{"formula": "F₆GaRu", "sg": "R-3", "xc": "DFT-HSE06", "computed bandgap [eV]": 2.8}
{"formula": "PdS₄Y₅", "sg": "C2/m", "xc": "DFT-r2SCAN", "incompressibility [GPa]": 87}
{"formula": "Ge₇Si₂₅", "sg": "P1", "xc": "DFT-r2SCAN", "electron mass 6° off the [110] direction [m0]": 0.29, "electron mass 6° off the [1−10] direction [m0]": 0.39, "electron effective mass along c [m0]": 0.43}
{"formula": "ordered Cs₀.₅K₀.₅HI₂", "sg": "I422", "xc": "TPSSh", "mean atomic volume [Å^3/atom]": 42}
{"formula": "Ca₅O₆Zn", "sg": "C2/m", "xc": "DFT-r2SCAN", "CBM effective mass [m0]": 0.44}
{"formula": "BGaNiO₄", "sg": "Cmcm", "xc": "r2SCAN+U", "E_above_hull [meV per atom]": 93, "density ρ [g/cm^3]": 5.40}
{"formula": "Au₄GaZn₃", "sg": "I4/mmm", "xc": "DFT-r2SCAN", "computed band gap with SOC [eV]": 0.00}
{"formula": "Ni2Cu2Zn", "sg": "C2/m", "xc": "DFT-r2SCAN", "avg. Bader vol. (Ni) [Å^3]": 11.5, "avg. Bader vol. (Cu) [Å^3]": 11.2, "avg. Bader vol. (Zn) [Å^3]": 10.9}